| crystal | space group | theory | result |
|---|---|---|---|
| orthorhombic Ba3O7Sn2 | Cmmm, #65 | MACE-MPA-0 (machine-learned potential) | conventional cell volume 399.6 Å³; number of formula units Z 2 |
| rhombohedral CaF6Tl4 | R-3c, #167 | r2SCAN meta-GGA | unit-cell volume (hexagonal axes, 66 atoms) 1313 Å³ |
| InGeTe3 | P-31m | DFT-LDA | unit cell volume 296.1 Å³; number of atoms in the cell 10 |
| cubic GePPt | P2_13, #198 | r2SCAN meta-GGA | volume of the unit cell 205.2 Å³; number of formula units Z 4; volume per atom 17.10 Å³ |
| K3AuPb4 | Pmmn | r2SCAN meta-GGA | conventional cell volume (Z = 2) 609.0 Å³ |
| orthorhombic Cs2Cu2Te4Zr | C222, #21 | PET-OMat-S (machine-learned potential) | cell volume V (Z = 2) 624.9 Å³; volume per atom 34.72 Å³ |
| ThNi3 | Immm | r2SCAN+rVV10 | cell volume 365.5 Å³; number of formula units Z 6 |
| orthorhombic SeSn2Te | Pmm2, #25 | r2SCAN meta-GGA | conventional cell volume 122.3 Å³; number of formula units Z 1; volume per atom 30.58 Å³ |